First-principles data

1. VWAs₄ (No. 8): DFT-r2SCAN slope of ln(magnetic moment) vs. ln(volume) 3.23, bulk modulus (K) 138 GPa
2. MnRh₂Ir (No. 123): DFT-r2SCAN slope of ln(magnetic moment) vs. ln(volume) 0.84, bulk modulus (K) 245 GPa
3. CrAu₄ (No. 87): DFT-r2SCAN slope of ln(magnetic moment) vs. ln(volume) 0.32, bulk modulus (K) 143 GPa
4. Y₃FeCo₆Ni₂ (No. 166): DFT-r2SCAN slope of ln(magnetic moment) vs. ln(volume) 0.93
5. Ni6Co3S8 (Imm2): DFT-r2SCAN slope of ln(magnetic moment) vs. ln(volume) 3.10, bulk modulus (K) 92.5 GPa
6. Zr₄CoPdP₂ (No. 6): DFT-r2SCAN slope of ln(magnetic moment) vs. ln(volume) 5.13, bulk modulus (K) 151 GPa
7. BaIn(AsO₄)₂ (No. 12): DFT-r2SCAN slope of ln(magnetic moment) vs. ln(volume) 0.08, bulk modulus (K) 42.1 GPa
8. Ti₄GeSe₈ (No. 166): DFT-r2SCAN slope of ln(magnetic moment) vs. ln(volume) 1.62, bulk modulus (K) 40.5 GPa
9. Hf3Fe2 (P4/mmm): DFT-r2SCAN slope of ln(magnetic moment) vs. ln(volume) 3.51, bulk modulus (K) 134 GPa
10. NiNb₃Se₆ (No. 182): DFT-r2SCAN slope of ln(magnetic moment) vs. ln(volume) 0.51, bulk modulus (K) 73.1 GPa
11. InCrO2 (R-3m): r2SCAN+U slope of ln(magnetic moment) vs. ln(volume) 0.22, bulk modulus (K) 154 GPa
12. YbMnGe (Pnma): DFT-r2SCAN slope of ln(magnetic moment) vs. ln(volume) 0.37, bulk modulus (K) 65.8 GPa
13. FeNb₄S₈ (No. 194): DFT-r2SCAN slope of ln(magnetic moment) vs. ln(volume) 0.12, bulk modulus (K) 76.7 GPa
14. Nb3Fe5Co3Al (P3m1): DFT-r2SCAN slope of ln(magnetic moment) vs. ln(volume) 1.43, bulk modulus (K) 170 GPa
15. TiMnCo₂Ir₂In₂ (No. 115): DFT-r2SCAN slope of ln(magnetic moment) vs. ln(volume) 0.98, bulk modulus (K) 173 GPa
16. TaVW2S8 (Pmm2): r2SCAN+rVV10 slope of ln(magnetic moment) vs. ln(volume) 1.76, bulk modulus (K) 41.9 GPa